Simulation summary

formula	symmetry	system	functional	remark	result
W4Zn3MgO16	P2, #3	free holes	r2SCAN + spin-orbit coupling	-	thermoelectric power at 900 K and a carrier density of 1e+18 cm⁻³ 834 uV/K; thermoelectric power at 900 K and a carrier density of 1e+19 cm⁻³ 636 uV/K; thermoelectric power at 900 K and a carrier density of 1e+20 cm⁻³ 438 uV/K; thermoelectric power at 900 K and a carrier density of 1e+21 cm⁻³ 240 uV/K
Pd7Y3Si4	C2/m, #12	-	r²SCAN	-	Pd–Si nearest-neighbor distance 2.43 Å; Y–Si nearest-neighbor distance 2.96 Å
SnV2Nb	P4/mmm, #123	-	r²SCAN	-	absorption cross section per unit volume of a small sphere in water from 400 to 700 nm 11 μm²/μm³; absorption cross section per unit volume of a small sphere in water from 700 to 1350 nm 3.6 μm²/μm³
BaPtAuAl5	Imm2	-	r²SCAN	-	calculated bandgap energy 0.00 eV
Bi2HoO4Br	P4/mmm, #123	n-type carriers	HSE06	-	thermoelectric power at 600 K and a carrier density of 1e+18 cm⁻³ -418 uV/K; thermoelectric power at 600 K and a carrier density of 1e+19 cm⁻³ -227 uV/K; thermoelectric power at 600 K and a carrier density of 1e+20 cm⁻³ -78 uV/K
digallium pentatelluride	I4/m, #87	-	HSE06, on the structure from r2SCAN+rVV10, of the electrons alone, at long wavelengths	-	birefringence at the HSE06 level 0.659; refractive index from the HSE06 hybrid functional 3.549
La2GeN	Cmcm, #63	-	r²SCAN	-	La–N nearest-neighbor distance 2.35 Å; nearest-neighbour Ge–Ge distance 2.56 Å
In2W2C	P63/mmc, #194	-	PET-OMat-S (machine-learned potential)	-	V/N 16.9 Å^3/atom
SnAl3Ga2Ca5	P-6m2, #187	-	r²SCAN	-	plasma frequency ω_p 2.45 eV; rms Fermi velocity ⟨v_F²⟩^(1/2) 3.91 ×10⁵ m/s; ρλ 34.9 ×10⁻¹⁶ Ω m²; min. plasma freq. 2.37 eV; maximum Drude plasma frequency 2.49 eV; ρλ product along the best axis 32.6 ×10⁻¹⁶ Ω m²
AlPdSi	F-43m, #216	-	r²SCAN	-	shear elastic modulus 33.6 GPa; E-modulus 93.3 GPa; Poisson ratio 0.39; mass density 5.53 g/cm³; hydrostatic bulk modulus 141 GPa; universal anisotropy factor A_U 0.66
Sr2Au3As	Imm2	-	r2SCAN+rVV10, for the best-conducting or the mean polarisation	above a zero of ε1 at 1.19 eV that is too damped to count	energy of the lowest-lying plasmon mode for the most conducting or the mean polarization 11.72 eV
kappa-Mo4Hf9Ge	-	-	r²SCAN	-	V/N 20.1 Å^3/atom
MgCa2AsP	Cmc21, #36	free holes	r2SCAN + spin-orbit coupling	-	maximum S²σ/τ at room temperature for abs(S) ≥ 100 μV/K 7.6 ×10¹⁰ W/(m K² s)
BaRh2P4O14	P-1, #2	-	r²SCAN	-	ΔE(VB1–VB2) 0.09 eV
Zn3HgSe2Te2	Cm, #8	-	Stillinger-Weber (force field)	-	softest optical mode frequency at q = 0 (negative if unstable) 58.10 cm-1
Ca2Tl8Pb	P4/mmm	-	r²SCAN	-	total DOS at the Fermi energy calculated with SOC 0.49 per eV per atom
interface of lead zirconate with lead hafnate (substrate: PbZrO3(001))	-	-	a dielectric-dependent hybrid + spin-orbit coupling	-	VBO (PbZrO3 − PbHfO3) -0.047 eV; calculated bandgap of PbZrO3 3.495 eV; calculated bandgap of PbHfO3 3.298 eV
Hf3TiO8	P-1	interstitial O	r2SCAN with HSE06 band edges	-	(2+/+) double donor level above the valence band 0.66 eV; (2+/+) double donor level below the conduction band 3.92 eV; (+/0) donor level above the valence band 1.13 eV; (+/0) donor level below the conduction band 3.46 eV; (0/2-) transition level above the valence band 2.21 eV; (0/2-) transition level below the conduction band 2.38 eV
HfMnO3(10-17)	R-3, #148	terminated by O over Mn, O and HfO	r2SCAN+U	-	occupied surface-state energy relative to the VBM 0.15 eV; E_CBM − E_SS (lowest unoccupied surface state) 0.46 eV; mean in-plane tensile surface stress 0.6 N/m
AlLiP4O12	Pbcn, #60	-	r2SCAN shifted to the HSE06 gap	-	direct absorption onset at α = 1 μm⁻¹ 8.56 eV; calculated onset energy in excess of the band gap E_g 0.65 eV; direct absorption onset at α = 10 μm⁻¹ 9.70 eV; linear absorption coefficient (direct transitions, 589 nm) 0.00 per μm; ideal solar conversion efficiency of a 0.5 micron thick PV cell without phonon-assisted absorption 0.0 %
diiridium phosphide (100) (Fm-3m)/magnesium oxide (100) (Fm-3m) junction, coincidence cell 2	-	-	r2SCAN+rVV10	-	minimum distance across the interface d_min 2.36 Å; interfacial dipole 2.94 eV
AgAl2O2(PO4)	C2/c	-	r²SCAN	-	effective mass of electrons 0.53 m0
rubidium hexatitanate	C2/m, #12	-	r2SCAN + spin-orbit coupling	-	VB spin splitting 0.00 meV; coefficient α of the SOC-induced valence-band spin splitting 0.00 eV Å; spin splitting Δ_CB 0.00 meV; SOC-induced spin-splitting parameter α (conduction band) 0.00 eV Å
BaIrCuZn	R3m	-	HSE06	without LO-TO splitting	ω_max(Γ) 216 cm-1